Computed values

Within DFT-r2SCAN, Co7Si18 (cobalt silicide) (C2/m) is found to have a volume of the conventional unit cell of 655.0 Å³ and a number of atoms in the cell of 50.
Within rev-vdW-DF2, LiPd2Sb (lithium palladium antimonide) (Fm-3m) is found to have a volume of the conventional unit cell of 263.6 Å³ and a number of formula units Z of 4.
ordered Mg0.4Cd0.6Te0.2S0.8 (I-4m2) was studied in r2SCAN+rVV10, where its volume of the conventional unit cell equals 512.6 Å³ and its number of atoms in the cell equals 20.
Within r2SCAN+rVV10, HfZrBi4 intermetallic (P2/m) is found to have a volume of the conventional unit cell of 171.7 Å³ and a number of formula units Z of 1.
Within DFT-r2SCAN, Y2Pd2O5 (yttrium palladium oxide) (P4_2/m) is found to have a volume of the conventional unit cell (18 atoms) of 224.5 Å³.
NaLuS2 (sodium lutetium sulfide) (R-3m) was studied in revPBE, where its volume of the conventional unit cell (hexagonal axes) equals 273.6 Å³ and its number of atoms in the cell equals 12.
Within vdW-DF-cx, Ga2GeSe (I-42d) is found to have a volume of the conventional unit cell (16 atoms) of 382.1 Å³.
CaZrPt intermetallic (F-43m) was studied in DFT-r2SCAN, where its volume of the conventional unit cell equals 294.2 Å³ and its number of formula units Z equals 4.